DFT results

Crystal  Symmetry  System  Theory  Result
monoclinic Ba2Hf3S8  C2/m  at 300 K  r²SCAN+rVV10  wavenumber below which modes carry 50% of the heat in a polycrystal with 100 nm grains 40 1/cm; wavenumber below which modes carry 90% of the heat in a polycrystal with 100 nm grains 120 1/cm
rhombohedral Ta16CuGe4C8Se8(0001) surface  R3m  -  the study of adsorption in HSE06 (starting from r²SCAN's structures)  O adsorption energy (HSE06) 2.88 eV